DFT results

r²SCAN+rVV10 predicts that Na2Li(SH)3 (space group Cm) has a unit cell volume of 297.0 Å³ and a number of atoms in the cell of 18.
GGA-PBEsol predicts that Ta3MoSiP3 (space group Amm2) has a cell volume V of 245.1 Å³ and a number of formula units Z of 2.
r²SCAN+rVV10 gives copper(I) selenide (space group P21/c) a cell volume of 196.4 Å³ and a number of atoms in the cell of 12.
GGA-PBE predicts that PdNiSn2 (space group P-3m1) has a unit cell volume of 76.16 Å³, a number of formula units Z of 1 and a volume per atom of 19.04 Å³.
GGA-PBEsol gives BeMg3SeTeS2 (space group Cm) a conventional cell volume of 374.5 Å³ and a number of formula units Z of 2.
r²SCAN+D4 gives As2I4·H2O (space group P1) a unit cell volume of 278.0 Å³ and a number of atoms in the cell of 9.
r²SCAN predicts that V2Re (space group P-3m1) has a unit-cell volume of 81.24 Å³, a number of formula units Z of 2 and a volume per atom of 13.54 Å³.
SevenNet-0 (machine-learned potential) gives Re2N (space group P63/mmc) a unit cell volume of 70.36 Å³, a number of atoms in the cell of 6 and a volume per atom of 11.73 Å³.